Calculated properties

With HSE06 + SOC, we obtain for holes in the valence band of monoclinic Li$_{2}$P$_{2}$S$_{6}$ (space group C2/m, #12) a Seebeck coefficient at 900 K (doping 1e+18 per cm³) of 759 μV/K, a Seebeck coefficient at 900 K (doping 1e+19 per cm³) of 561 μV/K, a Seebeck coefficient at 900 K (doping 1e+20 per cm³) of 365 μV/K and a Seebeck coefficient at 900 K (doping 1e+21 per cm³) of 180 μV/K.

Calculations on holes in the valence band of orthorhombic Bi$_{2}$O$_{2}$S (space group Pnnm, #58) with r2SCAN + SOC (remark: The undoped crystal's own electrons and holes change the coefficient by 10 μV/K or more up to 10¹⁸ per cm³ at 900 K, and the second set's often at heavier doping and lower temperature too. Those values hang on the gap, and on giving electrons and holes the same relaxation time. r2SCAN usually makes a gap too narrow. HSE06 gives these bands a gap of 1.25 eV) yield a Seebeck coefficient at 900 K (doping 1e+18 per cm³) of 345 μV/K, a Seebeck coefficient at 900 K (doping 1e+19 per cm³) of 608 μV/K, a Seebeck coefficient at 900 K (doping 1e+20 per cm³) of 419 μV/K and a Seebeck coefficient at 900 K (doping 1e+21 per cm³) of 234 μV/K.

With HSE06 + SOC, we obtain for electrons in the conduction band of orthorhombic ordered Mg$_{0.5}$Zn$_{0.5}$Se (space group Pmn2$_{1}$, #31) a Seebeck coefficient at 900 K (doping 1e+18 per cm³) of -416 μV/K, a Seebeck coefficient at 900 K (doping 1e+19 per cm³) of -225 μV/K and a Seebeck coefficient at 900 K (doping 1e+20 per cm³) of -79 μV/K.

Calculations on holes in Te4O9 (space group R-3) with r2SCAN + SOC yield a Seebeck coefficient at 900 K (doping 1e+18 per cm³) of 808 μV/K, a Seebeck coefficient at 900 K (doping 1e+19 per cm³) of 609 μV/K, a Seebeck coefficient at 900 K (doping 1e+20 per cm³) of 411 μV/K and a Seebeck coefficient at 900 K (doping 1e+21 per cm³) of 212 μV/K.

Calculations on holes in the valence band of rock-salt LaAs (space group Fm$\bar{3}$m, #225) with r2SCAN + SOC (remark: The undoped crystal's own electrons and holes change the coefficient by 10 μV/K or more up to 10¹⁹ per cm³ at 300 K, up to 10²⁰ at 600 K and up to 10²⁰ at 900 K, and the second set's often at heavier doping and lower temperature too. Those values, of which some even have their sign reversed, hang on the overlap, and on giving electrons and holes the same relaxation time. r2SCAN can close a real gap. HSE06 gives these bands no gap) yield a Seebeck coefficient at 900 K (doping 1e+18 per cm³) of -42 μV/K, a Seebeck coefficient at 900 K (doping 1e+19 per cm³) of -32 μV/K, a Seebeck coefficient at 900 K (doping 1e+20 per cm³) of 64 μV/K and a Seebeck coefficient at 900 K (doping 1e+21 per cm³) of 136 μV/K.

With r2SCAN + SOC, we obtain for holes in the valence band of trigonal SrGeTeO$_{6}$ (space group P312, #149) (remark: The holes are so heavy that they may hop rather than move in bands, which the calculation assumes) a Seebeck coefficient at 900 K (doping 1e+18 per cm³) of 917 μV/K, a Seebeck coefficient at 900 K (doping 1e+19 per cm³) of 718 μV/K, a Seebeck coefficient at 900 K (doping 1e+20 per cm³) of 520 μV/K and a Seebeck coefficient at 900 K (doping 1e+21 per cm³) of 322 μV/K.

With r2SCAN + SOC, we obtain for holes in the valence band of triclinic Al$_{17}$O$_{21}$N$_{3}$ (space group P1, #1) (remark: The holes are so heavy that they may hop rather than move in bands, which the calculation assumes) a Seebeck coefficient at 900 K (doping 1e+18 per cm³) of 812 μV/K, a Seebeck coefficient at 900 K (doping 1e+19 per cm³) of 614 μV/K, a Seebeck coefficient at 900 K (doping 1e+20 per cm³) of 416 μV/K and a Seebeck coefficient at 900 K (doping 1e+21 per cm³) of 218 μV/K.

With r2SCAN + SOC, we obtain for electrons in the conduction band of rhombohedral NH$_{4}$Be$_{2}$BO$_{3}$F$_{2}$ (space group R3, #146) a Seebeck coefficient at 900 K (doping 1e+18 per cm³) of -566 μV/K, a Seebeck coefficient at 900 K (doping 1e+19 per cm³) of -368 μV/K and a Seebeck coefficient at 900 K (doping 1e+20 per cm³) of -182 μV/K.

With HSE06 + SOC, we obtain for holes in the valence band of orthorhombic Y$_{2}$GeTaN$_{5}$ (space group Cmc2$_{1}$, #36) a Seebeck coefficient at 900 K (doping 1e+18 per cm³) of 637 μV/K, a Seebeck coefficient at 900 K (doping 1e+19 per cm³) of 453 μV/K, a Seebeck coefficient at 900 K (doping 1e+20 per cm³) of 264 μV/K and a Seebeck coefficient at 900 K (doping 1e+21 per cm³) of 112 μV/K.

Calculations on electrons in Sr2Nb2O7 (space group C2/m) with HSE06 + SOC yield a Seebeck coefficient at 900 K (doping 1e+18 per cm³) of -785 μV/K, a Seebeck coefficient at 900 K (doping 1e+19 per cm³) of -586 μV/K, a Seebeck coefficient at 900 K (doping 1e+20 per cm³) of -388 μV/K and a Seebeck coefficient at 900 K (doping 1e+21 per cm³) of -185 μV/K.

Calculations on electrons in the conduction band of monoclinic ZrCu$_{2}$Se$_{2}$S (space group C2/m, #12) with r2SCAN + SOC (remark: The undoped crystal's own electrons and holes change the coefficient by 10 μV/K or more up to 10¹⁸ per cm³ at 600 K and up to 10¹⁹ at 900 K, and the second set's often at heavier doping and lower temperature too. Those values hang on the gap, and on giving electrons and holes the same relaxation time. r2SCAN usually makes a gap too narrow) yield a Seebeck coefficient at 900 K (doping 1e+18 per cm³) of -118 μV/K, a Seebeck coefficient at 900 K (doping 1e+19 per cm³) of -350 μV/K, a Seebeck coefficient at 900 K (doping 1e+20 per cm³) of -256 μV/K and a Seebeck coefficient at 900 K (doping 1e+21 per cm³) of -68 μV/K.

With r2SCAN + SOC, we obtain for electrons in the conduction band of tetragonal MoMgO$_{4}$ (space group I4$_{1}$/amd, #141) a Seebeck coefficient at 900 K (doping 1e+18 per cm³) of -772 μV/K, a Seebeck coefficient at 900 K (doping 1e+19 per cm³) of -574 μV/K, a Seebeck coefficient at 900 K (doping 1e+20 per cm³) of -378 μV/K and a Seebeck coefficient at 900 K (doping 1e+21 per cm³) of -199 μV/K.

Calculations on electrons in the conduction band of orthorhombic ordered Bi$_{2}$Se$_{1.5}$S$_{1.5}$ (space group Pmc2$_{1}$, #26) with HSE06 + SOC yield a Seebeck coefficient at 900 K (doping 1e+18 per cm³) of -599 μV/K, a Seebeck coefficient at 900 K (doping 1e+19 per cm³) of -418 μV/K, a Seebeck coefficient at 900 K (doping 1e+20 per cm³) of -224 μV/K and a Seebeck coefficient at 900 K (doping 1e+21 per cm³) of -69 μV/K.

With r2SCAN + SOC, we obtain for electrons in the conduction band of hexagonal LaPO$_{4}$ (remark: The electrons are so heavy that they may hop rather than move in bands, which the calculation assumes) a Seebeck coefficient at 900 K (doping 1e+18 per cm³) of -953 μV/K, a Seebeck coefficient at 900 K (doping 1e+19 per cm³) of -754 μV/K, a Seebeck coefficient at 900 K (doping 1e+20 per cm³) of -556 μV/K and a Seebeck coefficient at 900 K (doping 1e+21 per cm³) of -357 μV/K.

Calculations on electrons in the conduction band of monoclinic ZnRb$_{2}$I$_{4}$ (space group P2$_{1}$/m, #11) with r2SCAN + SOC yield a Seebeck coefficient at 900 K (doping 1e+18 per cm³) of -603 μV/K, a Seebeck coefficient at 900 K (doping 1e+19 per cm³) of -406 μV/K, a Seebeck coefficient at 900 K (doping 1e+20 per cm³) of -218 μV/K and a Seebeck coefficient at 900 K (doping 1e+21 per cm³) of -56 μV/K.

With HSE06 + SOC, we obtain for holes in the valence band of cubic Sr$_{6}$Si$_{2}$NF (space group Fm$\bar{3}$m, #225) a Seebeck coefficient at 900 K (doping 1e+18 per cm³) of 121 μV/K, a Seebeck coefficient at 900 K (doping 1e+19 per cm³) of 289 μV/K, a Seebeck coefficient at 900 K (doping 1e+20 per cm³) of 165 μV/K and a Seebeck coefficient at 900 K (doping 1e+21 per cm³) of 61 μV/K.